Computed values

## orthorhombic YNiSi₃ [Cmmm]
r2SCAN results
RMS atomic displacement (Y, a axis, 298 K): 0.064 angstrom
r.m.s. amplitude of vibration of yttrium parallel to the b axis at 298 K: 0.066 angstrom
u_rms of Y along c at 298 K: 0.063 angstrom
RMS atomic displacement (Ni, a axis, 298 K): 0.068 angstrom
r.m.s. amplitude of vibration of nickel parallel to the b axis at 298 K: 0.060 angstrom
u_rms of Ni along c at 298 K: 0.070 angstrom

## rhombohedral Ba₂LaRuO₆ [R3̄]
r2SCAN results
u_rms of O along c at 298 K: 0.121 angstrom
rms displacement of O perpendicular to c at 298 K: 0.111 angstrom

## monoclinic Eu₂(CN₂)Cl₂ [C2/m]
r2SCAN results
RMS atomic displacement (Eu, a axis, 298 K): 0.106 angstrom
r.m.s. amplitude of vibration of europium parallel to the b axis at 298 K: 0.101 angstrom
u_rms of Eu along c at 298 K: 0.109 angstrom
RMS atomic displacement (C, a axis, 298 K): 0.095 angstrom
r.m.s. amplitude of vibration of carbon parallel to the b axis at 298 K: 0.099 angstrom
u_rms of C along c at 298 K: 0.108 angstrom

## monoclinic BaYInO₄ [P2₁/c]
r2SCAN results
RMS atomic displacement (In, a axis, 298 K): 0.068 angstrom
r.m.s. amplitude of vibration of indium parallel to the b axis at 298 K: 0.070 angstrom
u_rms of In along c at 298 K: 0.061 angstrom
RMS atomic displacement (O, a axis, 298 K): 0.092 angstrom
r.m.s. amplitude of vibration of oxygen parallel to the b axis at 298 K: 0.091 angstrom
u_rms of O along c at 298 K: 0.093 angstrom